SrMgPt2Si2 [P-3m1] by r2SCAN (remark: metallic, and in good metals electrons carry most of the heat) -> Wiedemann–Franz electronic thermal conductivity at 300 K 44 W m-1 K-1, K/μ 2.23, P-wave velocity VP 4.45 km s⁻¹, vt 2.36 km s⁻¹, average sound velocity 2.64 km s⁻¹, ΘD 293 K, minimal lattice thermal conductivity (k_min) 0.71 W m-1 K-1
SrZn2GaGe [I4mm] by r2SCAN (remark: metallic, and in good metals electrons carry most of the heat) -> Wiedemann–Franz electronic thermal conductivity at 300 K 45 W m-1 K-1, K/μ 1.34, P-wave velocity VP 4.58 km s⁻¹, vt 2.80 km s⁻¹, average sound velocity 3.09 km s⁻¹, ΘD 339 K, minimal lattice thermal conductivity (k_min) 0.77 W m-1 K-1
Ti4AuSiN2 [P-6m2] by r2SCAN (remark: metallic, and in good metals electrons carry most of the heat) -> Wiedemann–Franz electronic thermal conductivity at 300 K 22 W m-1 K-1, K/μ 2.04, P-wave velocity VP 6.64 km s⁻¹, vt 3.62 km s⁻¹, average sound velocity 4.03 km s⁻¹, ΘD 513 K, minimal lattice thermal conductivity (k_min) 1.4 W m-1 K-1
tr3-calcium disilicide by r2SCAN (remark: metallic, and in good metals electrons carry most of the heat) -> Wiedemann–Franz electronic thermal conductivity at 300 K 17 W m-1 K-1, K/μ 1.31, P-wave velocity VP 7.53 km s⁻¹, vt 4.63 km s⁻¹, average sound velocity 5.11 km s⁻¹, ΘD 539 K, minimal lattice thermal conductivity (k_min) 1.2 W m-1 K-1
SmPdIn [P-62m] by r2SCAN (remark: metallic, and in good metals electrons carry most of the heat) -> Wiedemann–Franz electronic thermal conductivity at 300 K 11 W m-1 K-1, K/μ 3.89, P-wave velocity VP 3.64 km s⁻¹, vt 1.59 km s⁻¹, average sound velocity 1.80 km s⁻¹, ΘD 190 K, minimal lattice thermal conductivity (k_min) 0.48 W m-1 K-1
VPd2 [Immm], at 300 K by r2SCAN (remark: metallic, and in good metals electrons carry most of the heat; the lattice part leaves out scattering by electrons, so may be too high) -> Wiedemann–Franz electronic thermal conductivity at 300 K 45 W m-1 K-1, a-axis phonon thermal conductivity κph 15 W m-1 K-1, lattice thermal conductivity along the b axis 8.8 W m-1 K-1, κL along c 6.7 W m-1 K-1
La2Ni2Zn [Immm] by r2SCAN (remark: metallic, and in good metals electrons carry most of the heat) -> Wiedemann–Franz electronic thermal conductivity at 300 K 9.3 W m-1 K-1, K/μ 3.85, P-wave velocity VP 3.65 km s⁻¹, vt 1.60 km s⁻¹, average sound velocity 1.81 km s⁻¹, ΘD 197 K, minimal lattice thermal conductivity (k_min) 0.51 W m-1 K-1
manganese nickel nitride antiperovskite by r2SCAN (remark: metallic, and in good metals electrons carry most of the heat) -> electronic thermal conductivity at 300 K from the Wiedemann–Franz law (PBEsol) 4.1 W m-1 K-1, K/μ 1.61, P-wave velocity VP 6.10 km s⁻¹, vt 3.55 km s⁻¹, average sound velocity 3.94 km s⁻¹, ΘD 517 K, minimal lattice thermal conductivity (k_min) 1.4 W m-1 K-1
Hf2V2C3 [C2/m] by r2SCAN (remark: metallic, and in good metals electrons carry most of the heat) -> Wiedemann–Franz electronic thermal conductivity at 300 K 30 W m-1 K-1, K/μ 1.42, P-wave velocity VP 6.55 km s⁻¹, vt 3.95 km s⁻¹, average sound velocity 4.36 km s⁻¹, ΘD 566 K, minimal lattice thermal conductivity (k_min) 1.5 W m-1 K-1
LaRu2AsP [I4mm] by r2SCAN (remark: metallic, and in good metals electrons carry most of the heat) -> Wiedemann–Franz electronic thermal conductivity at 300 K 13 W m-1 K-1, K/μ 1.87, P-wave velocity VP 5.01 km s⁻¹, vt 2.80 km s⁻¹, average sound velocity 3.12 km s⁻¹, ΘD 352 K, minimal lattice thermal conductivity (k_min) 0.85 W m-1 K-1
PdAg3 [I4/mmm] by r2SCAN (remark: metallic, and in good metals electrons carry most of the heat) -> Wiedemann–Franz electronic thermal conductivity at 300 K 430 W m-1 K-1, K/μ 3.39, P-wave velocity VP 3.96 km s⁻¹, vt 1.82 km s⁻¹, average sound velocity 2.05 km s⁻¹, ΘD 240 K, minimal lattice thermal conductivity (k_min) 0.65 W m-1 K-1
Pd5CdAs [P4/mmm] by r2SCAN (remark: metallic, and in good metals electrons carry most of the heat) -> Wiedemann–Franz electronic thermal conductivity at 300 K 86 W m-1 K-1, K/μ 2.98, P-wave velocity VP 4.59 km s⁻¹, vt 2.21 km s⁻¹, average sound velocity 2.48 km s⁻¹, ΘD 293 K, minimal lattice thermal conductivity (k_min) 0.78 W m-1 K-1
MoPt6Zn [P4/mmm] by r2SCAN (remark: metallic, and in good metals electrons carry most of the heat) -> Wiedemann–Franz electronic thermal conductivity at 300 K 23 W m-1 K-1, K/μ 2.62, P-wave velocity VP 4.57 km s⁻¹, vt 2.30 km s⁻¹, average sound velocity 2.58 km s⁻¹, ΘD 311 K, minimal lattice thermal conductivity (k_min) 0.84 W m-1 K-1
MgMoPt6 [P4/mmm] by r2SCAN (remark: metallic, and in good metals electrons carry most of the heat) -> Wiedemann–Franz electronic thermal conductivity at 300 K 24 W m-1 K-1, K/μ 2.32, P-wave velocity VP 4.62 km s⁻¹, vt 2.42 km s⁻¹, average sound velocity 2.70 km s⁻¹, ΘD 325 K, minimal lattice thermal conductivity (k_min) 0.86 W m-1 K-1
TaSiSb [P4/nmm] by r2SCAN (remark: metallic, and in good metals electrons carry most of the heat) -> Wiedemann–Franz electronic thermal conductivity at 300 K 25 W m-1 K-1, K/μ 1.42, P-wave velocity VP 5.32 km s⁻¹, vt 3.21 km s⁻¹, average sound velocity 3.55 km s⁻¹, ΘD 402 K, minimal lattice thermal conductivity (k_min) 0.94 W m-1 K-1
rammelsbergite (nickel diarsenide) by r2SCAN (remark: metallic, and in good metals electrons carry most of the heat) -> Wiedemann–Franz electronic thermal conductivity at 300 K 46 W m-1 K-1, K/μ 1.85, P-wave velocity VP 5.50 km s⁻¹, vt 3.08 km s⁻¹, average sound velocity 3.43 km s⁻¹, ΘD 403 K, minimal lattice thermal conductivity (k_min) 1.0 W m-1 K-1
Zr3Ga [Pm-3n] by r2SCAN (remark: metallic, and in good metals electrons carry most of the heat) -> Wiedemann–Franz electronic thermal conductivity at 300 K 13 W m-1 K-1, K/μ 1.94, P-wave velocity VP 5.08 km s⁻¹, vt 2.81 km s⁻¹, average sound velocity 3.13 km s⁻¹, ΘD 339 K, minimal lattice thermal conductivity (k_min) 0.79 W m-1 K-1
Rh2ZrSi [Cmcm] by r2SCAN (remark: metallic, and in good metals electrons carry most of the heat) -> electronic thermal conductivity at 300 K from the Wiedemann–Franz law (PBEsol) 19 W m-1 K-1, K/μ 2.81, P-wave velocity VP 5.94 km s⁻¹, vt 2.92 km s⁻¹, average sound velocity 3.28 km s⁻¹, ΘD 393 K, minimal lattice thermal conductivity (k_min) 1.1 W m-1 K-1
B11 TiAu [P4/nmm], at 300 K by r2SCAN (remark: metallic, and in good metals electrons carry most of the heat; the lattice part leaves out scattering by electrons, so may be too high) -> Wiedemann–Franz electronic thermal conductivity at 300 K 46 W m-1 K-1, a-axis phonon thermal conductivity κph 12 W m-1 K-1, lattice thermal conductivity along the b axis 12 W m-1 K-1, κL along c 9.3 W m-1 K-1
Co5Ni [Amm2] by r2SCAN (remark: metallic, and in good metals electrons carry most of the heat) -> electronic thermal conductivity at 300 K from the Wiedemann–Franz law (PBEsol) 280 W m-1 K-1, K/μ 2.51, P-wave velocity VP 6.14 km s⁻¹, vt 3.13 km s⁻¹, average sound velocity 3.51 km s⁻¹, ΘD 476 K, minimal lattice thermal conductivity (k_min) 1.4 W m-1 K-1
Cu3Se2 [R32] by r2SCAN (remark: metallic, and in good metals electrons carry most of the heat) -> Wiedemann–Franz electronic thermal conductivity at 300 K 6.9 W m-1 K-1, K/μ 3.74, P-wave velocity VP 3.83 km s⁻¹, vt 1.70 km s⁻¹, average sound velocity 1.92 km s⁻¹, ΘD 223 K, minimal lattice thermal conductivity (k_min) 0.61 W m-1 K-1
La3Sn7 [Cmmm] by r2SCAN (remark: metallic, and in good metals electrons carry most of the heat) -> Wiedemann–Franz electronic thermal conductivity at 300 K 8.8 W m-1 K-1, K/μ 1.85, P-wave velocity VP 3.63 km s⁻¹, vt 2.03 km s⁻¹, average sound velocity 2.26 km s⁻¹, ΘD 219 K, minimal lattice thermal conductivity (k_min) 0.45 W m-1 K-1
Y2RhPd [P4/mmm] by r2SCAN (remark: metallic, and in good metals electrons carry most of the heat) -> Wiedemann–Franz electronic thermal conductivity at 300 K 68 W m-1 K-1, K/μ 4.22, P-wave velocity VP 4.23 km s⁻¹, vt 1.80 km s⁻¹, average sound velocity 2.03 km s⁻¹, ΘD 220 K, minimal lattice thermal conductivity (k_min) 0.58 W m-1 K-1
L10-ordered MnGa, at 300 K by r2SCAN (remark: metallic, and in good metals electrons carry most of the heat; the lattice part leaves out scattering by electrons, so may be too high) -> electronic thermal conductivity at 300 K from the Wiedemann–Franz law (PBEsol) 37 W m-1 K-1, a-axis phonon thermal conductivity κph 16 W m-1 K-1, lattice thermal conductivity along the b axis 16 W m-1 K-1, κL along c 14 W m-1 K-1